monoclinic CsC<sub>2</sub>O<sub>2</sub> [#12] (+1.2% uniaxial strain along [010]) was studied in r²SCAN, where its volume equals 18.9 Å³/atom.
Cs2AgHg2Br8 [C2/m] was studied in r2SCAN+rVV10, where its electrons per atom (filled shells, Cs 5p) equals 6.0, its band centre from the Fermi level (filled shells, Cs 5p) equals -7.40 eV, its electrons per atom (filled shells, Ag 4d) equals 9.6, its band centre from the Fermi level (filled shells, Ag 4d) equals -3.77 eV, its electrons per atom (filled shells, Hg 5d) equals 9.9 and its band centre from the Fermi level (filled shells, Hg 5d) equals -6.74 eV.
Within r2SCAN+rVV10, monoclinic Mg<sub>2</sub>Sn<sub>2</sub>As<sub>3</sub>P [#5] is found to have a bulk modulus of 57 GPa.
Within r²SCAN, monoclinic Rh<sub>3</sub>IrGe<sub>4</sub> [#6] is found to have an elastic constant (C46) of 0.5 GPa.
NiAs-type AlAs [#194] was studied in HSEsol+SOC, where its density of states within about 0.2 eV of the Fermi level equals 0.138 states/eV per atom.
La4Zr3O12 [P-1] was studied in r²SCAN, where its mean phonon frequency (La) equals 144 cm-1, its mean phonon frequency (Zr) equals 220 cm-1 and its mean phonon frequency (O) equals 385 cm-1.
monoclinic ZrS<sub>3</sub>(001) covered by cubic ZrCoBi(110) was studied in r2SCAN+rVV10 with HSE06 band edges, where its valence offset (film less substrate) equals 1.00 eV and its conduction offset (film less substrate) equals 0.33 eV.
Within r²SCAN, NaSmTiO4 [P4/nmm] (remark: 4f levels left out) is found to have an energy above hull of 9 meV/atom and a density of 5.35 g/cm³.
rhombohedral ScHfN<sub>2</sub>(10-11) surface [#166] (Sc termination above N and, on the other side, N termination above Hf) was studied in r²SCAN, where its mean surface energy equals 2.53 J/m² and its mean tensile surface stress averaged over directions equals 0.2 N/m.
Within AM05, Ag<sub>Ni</sub> (next to 4 Mn, 4 Ni and 4 Pt) in tetragonal Mn<sub>3</sub>Co<sub>2</sub>Pt<sub>3</sub>Ni<sub>4</sub> [#99] (25% Ag) is found to have a density of states within about 0.4 eV of the Fermi level of 1.109 states/eV per atom, a spin polarisation near the Fermi level of -18.58 %, a net spin moment of the cell of 16.34 μB and a largest spin moment on one atom of 3.743 μB.
Ce4O3N [Pm-3m] was studied in r²SCAN, where its net magnetic moment equals 0.00 μB/atom.
tetragonal Sr<sub>2</sub>TcO<sub>4</sub> [#139] was studied in r2SCAN+rVV10, where its elongation of the equilibrium shape equals 1, its flatness of the equilibrium shape equals 1.3, its share of the equilibrium shape on its main form of face equals 42 %, its mean surface energy of the equilibrium shape equals 1.231 J/m² and its formation energy of a 5 nm particle equals -2.530 eV per atom.
Within r²SCAN, Ti3NbAl8 [Cm] is found to have a formation energy of -0.46 eV/atom.
Within r2SCAN + SOC, cubic YNi<sub>4</sub>Cd [#216] is found to have an orbital moments (spins along a, Ni) of 0.015 μB.
Within PBEsol, MgCdO2 [R3m] is found to have a lowest optical phonon at the zone centre (negative if imaginary) of 83.77 cm⁻¹, a mean lattice thermal conductivity at 300 K of 21.83 W/(m K), a lattice thermal conductivity across the c axis at 300 K of 25.82 W/(m K), a lattice thermal conductivity along the c axis at 300 K of 13.86 W/(m K) and a mean lattice thermal conductivity at 300 K with a single isotope of each element of 23.16 W/(m K).
Within r²SCAN, triclinic Y<sub>2</sub>GeO<sub>4</sub>(CO<sub>3</sub>) [#2] is found to have a shear modulus of 55.6 GPa, a Young's modulus of 146 GPa, a Poisson ratio of 0.31, a density of 4.74 g/cm³, a hydrostatic bulk modulus of 130 GPa and a universal anisotropy index of 0.81.
Within HSE06, Si<sub>P</sub> in monoclinic AsP [#12] (remark: further charges may be stable) is found to have a transition level above valence band (+1/0) of 0.08 eV and a transition level below conduction band (+1/0) of 0.19 eV.
Within PBEsol, tetragonal CeFeSi [#129] (+1.5% biaxial strain in the (001) plane) is found to have a density of states within about 0.2 eV of the Fermi level of 1.770 states/eV per atom, a spin polarisation near the Fermi level of 33.77 %, a largest spin moment on one atom of 0.215 μB, an energy relative to the unstrained cell of 5.950 meV/atom and a mean in-plane stress, positive in tension of 3.590 GPa.
Within r²SCAN, tetragonal Ni<sub>6</sub>As [#123] is found to have a plasma frequency of 3.52 eV, a rms Fermi velocity of 2.08 ×10⁵ m/s, a resistivity times mean free path of 10.7 ×10⁻¹⁶ Ω m², a lowest plasma frequency of 3.47 eV, a highest plasma frequency of 3.61 eV and a resistivity times mean free path along best axis of 9.99 ×10⁻¹⁶ Ω m².
monoclinic Fe<sub>2</sub>Ni [#12] was studied in r²SCAN, where its magnetisation equals 2.17 T and its spin polarisation at Fermi level equals -66 %.
monoclinic AgAlTeSe [#9] was studied in r2SCAN and r2SCAN+rVV10 (remark: signs depend on the cell's orientation), where its ions' part of the Pockels coefficient (r42) equals -0.77 pm/V, its ions' part of the Pockels coefficient (r51) equals 0.80 pm/V, its ions' part of the Pockels coefficient (r23) equals -0.51 pm/V, its ions' part of the Pockels coefficient (r13) equals 0.54 pm/V, its ions' part of the Pockels coefficient (r53) equals 0.20 pm/V and its ions' part of the Pockels coefficient (r11) equals 0.30 pm/V.
Within r²SCAN, cubic Co<sub>21</sub>Ge<sub>2</sub>B<sub>6</sub> [#225] is found to have a states at the Fermi level of 0.78 per eV per atom.
monoclinic K<sub>2</sub>Na<sub>3</sub>P<sub>3</sub>O<sub>10</sub> [#15] was studied in r²SCAN, where its mean Bader basin volume (K) equals 19.1 Å³, its mean Bader basin volume (Na) equals 8.9 Å³, its mean Bader basin volume (P) equals 2.9 Å³ and its mean Bader basin volume (O) equals 17.6 Å³.
monoclinic Ca<sub>4</sub>Cu<sub>2</sub>Al<sub>3</sub> [#12] was studied in r²SCAN, where its absorption of a small sphere in water (400 to 700 nm) equals 28 μm²/μm³ and its absorption of a small sphere in water (700 to 1350 nm) equals 5.3 μm²/μm³.
rhombohedral HgCd<sub>3</sub>S<sub>3</sub>Te [#160] was studied in HSE06, where its computed smallest direct gap equals 0.220 eV.
Within PBEsol, Sr5TaSb3O15 [P3m1] is found to have a volume of 13.3 Å³/atom.
Electrons in In2Te5 [I4/m] was studied in HSE06 + SOC, where its Seebeck coefficient at 300 K (doping 1e+18 per cm³) equals -474 μV/K, its Seebeck coefficient at 300 K (doping 1e+19 per cm³) equals -283 μV/K, its Seebeck coefficient at 300 K (doping 1e+20 per cm³) equals -134 μV/K and its Seebeck coefficient at 300 K (doping 1e+21 per cm³) equals -52 μV/K.
Within r2SCAN+D3(BJ)-ATM, NaLi2SbBr6 [R-3] (remark: without LO-TO splitting) is found to have a highest zone-center phonon frequency of 269 cm-1.
rhombohedral ZrS<sub>2</sub> [#166] (+1% biaxial strain in the (0001) plane) was studied in r2SCAN+D3(BJ), where its lowest optical phonon at the zone centre (negative if imaginary) equals 20.79 cm⁻¹.
tetragonal ordered Mg<sub>0.25</sub>Hg<sub>0.75</sub>S [#121] was studied in DD-PBE0, where its computed band gap equals 1.27 eV.
Within r²SCAN, tetragonal CaPd<sub>2</sub>GeSi [#129] is found to have an elastic constant (C11) of 151 GPa, an elastic constant (C12) of 67.2 GPa, an elastic constant (C13) of 99.0 GPa, an elastic constant (C33) of 149 GPa, an elastic constant (C44) of 39.8 GPa and an elastic constant (C66) of 29.1 GPa.
P on Si's site in AgGaSiS4 [I-4] was studied in r2SCAN with HSE06 band edges (remark: further charges may be stable), where its emission width at 300 K (hole capture at charge -1) equals 0.47 eV.